r2SCAN predicts that chalcopyrite SnBeP₂ (remark: without LO-TO splitting) has a highest-frequency Γ mode without LO–TO splitting of 569 cm⁻¹.

r2SCAN shifted to the HSE06 gap gives K₂LiV₅O₁₄·5H₂O (space group P1̄) a direct absorption onset at α = 1 μm⁻¹ of 3.74 eV, a calculated absorption threshold measured from the band-gap energy of 0.00 eV, a direct absorption onset at α = 10 μm⁻¹ of 3.83 eV, a direct absorption coefficient at 589 nm of 0.00 per μm and an ideal solar cell efficiency η (thickness L = 0.5 μm, direct absorption) of 0.4 %.